Computed values

Li2Mg2NiPtIn2 in P-4m2 | r2SCAN meta-GGA | conventional cell volume: 129.3 Å³ | number of formula units Z: 1
3R-zirconium(II) chloride | r2SCAN+rVV10 | conventional cell volume (hexagonal axes, Z = 3): 192.8 Å³
tetragonal perovskite potassium manganese trifluoride in I4/mcm | r2SCAN meta-GGA | conventional cell volume (Z = 4): 291.2 Å³
Co2 Ni3 Pt1 in P3m1 | EAM (force field) | conventional cell volume (Z = 1): 69.81 Å³
Fe3B (triiron boride) in I-42m | PET-OMat-S (machine-learned potential) | conventional cell volume: 307.0 Å³ | number of formula units Z: 8
post-aragonite barium carbonate | PET-OMat-S (machine-learned potential) | conventional cell volume: 140.3 Å³ | number of atoms in the cell: 10
Ca2 Ir1 Ni1 O6 in P21/c | r2SCAN+U | conventional cell volume (20 atoms): 227.0 Å³
Fe1 Ge2 Y1 Zr1 in C2/m | MACE-MPA-0 (machine-learned potential) | conventional cell volume (20 atoms): 370.0 Å³